First-principles data

Compound & Space group & Case & Method & Remark & Result \\
\hline
Cu4GaSn & Cmcm & - & r²SCAN & - & colour CIELAB (L*) 86; colour CIELAB (a*) 1; colour CIELAB (b*) 2; colour CIELAB (C*) 2 \\
MgAgAs-type hafnium nickel tin & - & hafnium vacancy defect (VHf), in the growth regime where the defect forms most readily & r²SCAN with HSE06 band edges & further charges may be stable & formation energy with Fermi level in mid gap 3.07 eV \\
tetragonal CuRh$_{2}$Sc$_{3}$ & P4/mmm & - & r²SCAN & - & states at the Fermi level per eV per atom of its element (Sc 3d) 0.46; states at the Fermi level per eV per atom of its element (Rh 4d) 0.22; states at the Fermi level per eV per atom of its element (Cu 3d) 0.13 \\
monoclinic AgI$_{4}$La & C2/m & - & r²SCAN+rVV10 shifted to the HSE06 gap & - & refractive index at long wavelengths 2.17; electronic permittivity 4.70; refractive index at 589 nm 2.28; birefringence at long wavelengths 0.061; birefringence at 589 nm 0.085; onset of direct absorption at 1 per μm 3.24 eV \\